Calculated properties

DFT (PBEsol) run on C1 Ge1 Sn1 Ta1 [P3m1, no. 156] finished: unit cell volume (12 atoms) = 227.6 Å³, volume per atom = 18.97 Å³
DFT (r2SCAN) run on Mn4 Sb12 Th1 [Im-3, no. 204] finished: volume of the conventional unit cell = 869.4 Å³, number of formula units Z = 2
DFT (r2SCAN) run on Ga3 Rh1 Y3 [C2/m, no. 12] finished: volume of the conventional unit cell (28 atoms) = 614.0 Å³
r2SCAN+U run on KMn(CO3)F [P-6c2] finished: unit cell volume (14 atoms) = 191.8 Å³, volume per atom = 13.70 Å³
MEAM (force field) run on Fe3Co2Ni7 [C2] finished: unit-cell volume (24 atoms) = 270.0 Å³
DFT (r2SCAN) run on Al1 Ga2 Sc3 [Cmmm, no. 65] finished: cell volume V (12 atoms) = 225.7 Å³
r2SCAN+U run on Ca3 Cr4 O8 Sr1 [P4/mmm, no. 123] finished: unit-cell volume = 200.2 Å³, number of formula units Z = 1, volume per atom = 12.51 Å³
DFT (r2SCAN) run on Ga1 La1 O3 [Imma, no. 74] finished: cell volume V = 235.8 Å³, number of formula units Z = 4, volume per atom = 11.79 Å³
r2SCAN+U+rVV10 run on Cl6 Cr1 Cs2 Hg1 [I4/mmm, no. 139] finished: volume of the unit cell = 566.8 Å³, number of formula units Z = 2
DFT (PBEsol) run on Cu1 Pd4 [Fmmm, no. 69] finished: cell volume = 278.8 Å³, number of formula units Z = 4
DFT (r2SCAN) run on Cr4 Mo1 [I4/m, no. 87] finished: unit cell volume (Z = 2) = 122.7 Å³
PBE+D3(BJ) run on Mo2 Re2 S7 Se1 [P3m1, no. 156] finished: conventional cell volume (12 atoms) = 207.7 Å³
BEEF-vdW run on CoSn-type RhPb finished: volume of the unit cell (Z = 3) = 133.0 Å³
PET-OMATPES (a learned potential that was trained on r2SCAN), at its own relaxed structure and not DFT's run on rhombohedral TiF3 [R-3c, no. 167] (remark: in space group Pm-3m) finished: unit cell volume (hexagonal axes) = 363.8 Å³, number of atoms in the cell = 24
PET-OMAD-S (machine-learned potential) run on Al1 As4 Ga1 In1 Sc1 [Pm, no. 6] finished: unit-cell volume (8 atoms) = 202.7 Å³, volume per atom = 25.34 Å³
rev-vdW-DF2 run on Ca1 Ge1 Li2 [Fm-3m, no. 225] finished: cell volume V = 283.2 Å³, number of atoms in the cell = 16